Crystal; Space group; Case; experimental value; Functional; Remark; Result
NpCl₂F₅; P1̄; -; -; r²SCAN+rVV10; -; enthalpy of formation -2.70 eV atom⁻¹
MgPtAuIn; F4̄3m; -; -; r2SCAN; -; "absorption cross section per unit volume of a small sphere in water from 400 to 700 nm 19 μm²/μm³; absorption cross section per unit volume of a small sphere in water from 700 to 1350 nm 3.7 μm²/μm³"
Cs₂Li₂SiO₄; P1̄; -; -; r2SCAN; -; "stiffness matrix element C24 -3.3 GPa; stiffness matrix element C25 -0.5 GPa; stiffness matrix element C26 -3.8 GPa; stiffness matrix element C34 1.8 GPa; stiffness matrix element C35 7.3 GPa; stiffness matrix element C36 -5.2 GPa"
RuOBrCl; Imm2; -; -; HSE06; -; maximum absolute local magnetic moment on Ru (atomic-sphere integration) 0.79 Bohr magnetons
CoNi4Pd; P4/mmm; -; -; PBEsol; -; "density of states within about 0.4 eV of the Fermi energy 1.406 states/eV per atom; spin polarisation in the vicinity of the Fermi level -61.39 %; highest spin moment of any atom 1.742 Bohr magnetons"
ZnSe (110) [F4̄3m]/AlInP₂ (100) [P4̄m2] [zincblende (110)] junction, lattice match 3; -; -; -; r²SCAN+rVV10 with HSE06 band edges; this method missed its lab check; "valence band offset of ZnSe with respect to AlInP₂ -0.42 eV; conduction band offset of ZnSe with respect to AlInP₂ -0.27 eV"
LiNb₂O₅; Cmcm; -; -; r2SCAN; -; "square root of the a-axis mean-square displacement of O at 298 K 0.097 angstrom; b-axis RMS displacement of O at 298 K 0.084 angstrom; root-mean-square displacement of oxygen along the c axis at 298 K 0.085 angstrom"
TaNbMo₃; R3m; -; -; LAK; -; cell volume per atom 17.3 Å³/atom
CuAg; P-3m1; -; -; LDA; doubtful; Fermi-surface average of vF 11.38 10⁵ m/s
Mn₃FeAl₄; P4/mmm; -; -; r2SCAN; "has imaginary modes; without LO-TO splitting"; ω_max(Γ) 334 cm⁻¹
ordered Ta₀.₇₅Nb₀.₂₅VO₅; Pm; -; -; r2SCAN; -; "hole effective mass along the b axis 1.2 m₀; mh* (2° from a*) 5.3 m₀; hole effective mass at 2 degrees from the crystallographic c direction 25 m₀"
lead monoselenide; Cmcm; electron transport; -; r²SCAN + SOC; The undoped crystal's own electrons and holes change the coefficient by 10 μV/K or more up to 10¹⁹ per cm³ at 900 K, and the second set's often at heavier doping and lower temperature too. Those values hang on the gap, and on giving electrons and holes the same relaxation time. r2SCAN usually makes a gap too narrow. HSE06 gives these bands a gap of 0.88 eV; maximum power factor per unit relaxation time (PF/τ) for Seebeck magnitudes ≥ 100 μV/K at 300 K 18 ×10¹⁰ W/(m K² s)
Sn₂CdBi₂; I4/mmm; -; -; PBEsol; -; enthalpy of formation 0.14 eV atom⁻¹
La₃MgTi₄O₁₂; P1; -; -; r²SCAN+U; -; "logarithmic volume derivative of the magnetic moment 0.62; inverse volume compressibility 167 GPa"
C₇H₉N₂NaO₆; P1̄; -; -; r²SCAN + SOC; "The undoped crystal's own electrons and holes change the coefficient by 10 μV/K or more up to 10¹⁸ per cm³ at 900 K, and the second set's often at heavier doping and lower temperature too. Those values hang on the gap, and on giving electrons and holes the same relaxation time. r2SCAN usually makes a gap too narrow. HSE06 gives these bands a gap of 2.17 eV; The holes are so heavy that they may hop rather than move in bands, which the calculation assumes"; "intrinsic Seebeck coefficient along the direction of highest electrical conductivity at 900 K 746 uV/K; zero-doping Seebeck coefficient at 900 K in the second most conductive principal direction -211 uV/K"
Cu₃TaSe₃S; R3m; -; -; r2SCAN; -; "average Cu vibrational frequency ωav 130 cm⁻¹; average Ta vibrational frequency ωav 162 cm⁻¹; average Se vibrational frequency ωav 164 cm⁻¹; average S vibrational frequency ωav 280 cm⁻¹"
Cu₂CdSiSeS₃; Cm; nitrogen dopant on a selenium site; -; DD-RSH-CAM; further charges may be stable; "E(0/−) - E_VBM 1.25 eV; E_CBM - E(0/−) 1.42 eV"
purple plague (gold dialuminide); -; uniaxial strain ε = +1% along [110]; unstrained AuAl2 (Fm-3m): band gap 0 eV (a metal, no gap); LDA; -; calculated Eg 0.00 eV
KCrW₂O₈; P3̄m1; -; -; r²SCAN+U shifted to the HSE06 gap; -; "static refractive index n(0) 1.84; high-frequency relative permittivity 3.38; n(589 nm) 1.87; long-wavelength birefringence 0.015; birefringence at 589 nm 0.011; Abbe's number 34"
CeY₂NpO₈; Pmmm; -; -; HSE06; -; calculated Eg (direct) 2.20 eV
W2Zr3N5; P-6m2; -; -; TM; -; cell volume per atom 11.3 Å³/atom
CuNiF₆; R3̄; -; -; r²SCAN+U; -; "bulk modulus divided by modulus of rigidity 0.99; speed of longitudinal sound waves 4.94 km s⁻¹; shear sound velocity 3.24 km s⁻¹; mean sound speed 3.55 km s⁻¹; Debye temperature (ΘD) 472 K; κ_min 1.3 W/m-K"
Ge2SeS3; Cm; (40-1) surface, ending in S over S, from the bulk band edges; -; r²SCAN+rVV10; -; VBM depth below vacuum 6.60 eV
ferroelectric lithium metaniobate; -; -; piezoelectric coefficient e15 3.64 C/m², piezoelectric coefficient e31 0.23 C/m² (single crystal), piezoelectric coefficient e33 1.71 C/m² (single crystal, ultrasonic); r2SCAN; signs depend on the cell's orientation; "piezoelectric stress constant (e15) 3.73 C m⁻²; piezoelectric stress constant (e22) 2.47 C m⁻²; piezoelectric stress constant (e31) 0.42 C m⁻²; piezoelectric stress constant (e33) 1.72 C m⁻²"